Calculated properties

r2SCAN gives Ca4Si2O7F2 (space group P21/c) a phonon free energy F_ph(50 K) of 73 meV per atom, a phonon free energy F_ph(100 K) of 72 meV per atom, a phonon free energy F_ph(200 K) of 63 meV per atom, a phonon free energy F_ph(298 K) of 47 meV per atom, a phonon free energy F_ph(600 K) of -37 meV per atom and a phonon free energy F_ph(1000 K) of -203 meV per atom. r2SCAN predicts that a neutral Al-on-Nb antisite (14-fold site) in Nb3Ru4Al (space group P4/mmm) (32-atom cell) has an average outward displacement of the defect's nearest neighbors of -0.104 angstrom and a maximum atomic displacement in the host lattice of 0.244 angstrom.